First-principles data

Ta3Mo2WB6 in No. 5 / hybrid DFT (HSE06) / volume 10.7 Å³/atom
Mg2B24C in No. 118 / DFT (r2SCAN) / strongest infrared line 950 cm-1 / strongest infrared line's intensity 443 km/mol / total infrared intensity 3597 km/mol / highest polar longitudinal frequency 1117 cm-1
Ga2GeO5 in No. 63, holes / HSE06+SOC / Seebeck coefficient at 900 K (doping 1e+18 per cm³) 804 μV/K / Seebeck coefficient at 900 K (doping 1e+19 per cm³) 606 μV/K / Seebeck coefficient at 900 K (doping 1e+20 per cm³) 409 μV/K / Seebeck coefficient at 900 K (doping 1e+21 per cm³) 218 μV/K
MnTaS4 in C2/m / hybrid DFT (HSE06) / computed band gap 0.00 eV
Sn4CGe3 in No. 156 / hybrid DFT (HSE06) / formation energy 0.48 eV/atom
Zr4In3 in No. 191 / HSE03 / volume 22.1 Å³/atom
AgBiPtS3 in No. 19 / DFT (r2SCAN) / energy above hull 12 meV/atom / cohesive energy 3.67 eV/atom / density 7.68 g/cm³ / formation energy with spin-orbit coupling -0.333 eV/atom
Fe4Co3 in No. 160 / DFT (r2SCAN) / interband ε2 (3 eV) 16 / interband ε2 (5 eV) 5.6
BaZnAsF in No. 129 / hybrid DFT (HSE06) / computed least direct gap 1.01 eV / computed band gap with spin-orbit coupling 0.92 eV
Na3Mg(CO3)2Cl in No. 203 / DFT (r2SCAN) / electron effective mass 0.60 m_e
Mn2Pu3N6 in No. 139 / hybrid DFT (HSE06) / computed band gap 0.00 eV
fcc Co (100)/tetragonal AgAlS2 (103) interface / r2SCAN+rVV10 (remark: this method failed a lab check: work of separation) / work of separation 1.83 J/m²
CaTiRhAgBi3 in No. 25 / DFT (r2SCAN) / density 9.03 g/cm³ / energy above competing phases 61 meV/atom / cohesive energy 3.61 eV/atom / states at Fermi level 0.23 per eV per atom
PbBrCl in Pnma, holes / HSE06+SOC / Seebeck coefficient at 300 K (doping 1e+18 per cm³) 624 μV/K / Seebeck coefficient at 300 K (doping 1e+19 per cm³) 426 μV/K / Seebeck coefficient at 300 K (doping 1e+20 per cm³) 236 μV/K / Seebeck coefficient at 300 K (doping 1e+21 per cm³) 100 μV/K
film of cubic GaP (110) on tetragonal CuGaS2 (110) / r2SCAN+rVV10 / valence offset (film less substrate) -0.15 eV
SrAgCl4 in No. 59 / r2SCAN+rVV10 / daylight through a 10 nm film 90 % / width of hyperbolic range 1.92 eV / mean interband ε2 from 800 to 2500 nm 2.2